compound  space group  functional  result
MoS₅SeTa₂  Cm, no. 8  HSE06+D3(BJ)  volume of the unit cell (Z = 2) 321.7 Å³
La₂PdRh₃Sb₄  P4̄m2, no. 115  r²SCAN  volume of the unit cell 220.5 Å³; number of formula units Z 1